First-principles data

Within DFT-r2SCAN, monoclinic Ge₄Ir₂Y₃ (space group C2/m) is found to have a resistivity times mean free path along worst axis of 58.4 ×10⁻¹⁶ Ω m².
Within DFT-r2SCAN, HoAcO3 (space group Pnma) is found to have a hole mass (along c) of 2.1 m_e, a hole mass (along a) of 4.0 m_e and a hole mass (along b) of 4.7 m_e.
TiFeIrZn (space group I-4m2) was studied in DFT-r2SCAN, where its log moment slope with log volume equals 0.96 and its hydrostatic bulk modulus equals 179 GPa.
A Ge-for-Ga substitution paired with a Ca-for-Ga substitution (Ge_Ga–Ca_Ga) in β-gallia (space group C2/m) was studied in DFT-HSE06, where its transition level above valence band (+1/0) equals 0.49 eV and its transition level below conduction band (+1/0) equals 3.69 eV.
monoclinic NiTa₅ (space group C2/m) was studied in DFT-r2SCAN, where its states at the Fermi level equals 0.80 per eV per atom.
Within DFT-PBEsol, LiZn2GaO4 (space group I-42m) is found to have a lowest optical phonon at the zone centre (negative if imaginary) of 149.0 cm⁻¹, a mean electronic relative permittivity of 4.000, a mean lattice thermal conductivity at 300 K of 22.79 W/(m K), a lattice thermal conductivity across the c axis at 300 K of 21.05 W/(m K), a lattice thermal conductivity along the c axis at 300 K of 26.26 W/(m K) and a mean lattice thermal conductivity at 300 K with a single isotope of each element of 24.07 W/(m K).
Within r2SCAN+rVV10, hexagonal KPSn (space group P6₃mc) is found to have a mean electron effective mass of 0.37 electron masses.
A N-for-O substitution (N_O) in monoclinic In₂O₇Ti₂ (space group C2/m) (site multiplicity 4, Wyckoff letter i, coordinates 0.43, 0, 0.73) was studied in r2SCAN with HSE06 band edges, where its zero phonon line (electron capture at charge 0) equals 2.77 eV, its relaxation energy (electron capture at charge 0) equals 1.18 eV, its mean phonon energy (electron capture at charge 0) equals 60 meV, its lower bound on the Huang Rhys factor (electron capture at charge 0) equals 19.7, its classical barrier to nonradiative capture (electron capture at charge 0) equals 0.53 eV and its emission peak if radiative (electron capture at charge 0) equals 1.59 eV.